orthorhombic Y-123 in No. 47 was studied in BLYP, where its compressional wave velocity v_p equals 5.08 km s⁻¹, its transverse acoustic velocity equals 2.81 km s⁻¹ and its Debye temperature (Θ_D) equals 377 K. In experiments on it, the longitudinal speed of sound is 4.2 km/s (ceramic, 300 K), the transverse speed of sound is 2.6 km/s (ceramic, 300 K) and the Debye temperature is 437 K (from elastic constants, oxygen content 7-x).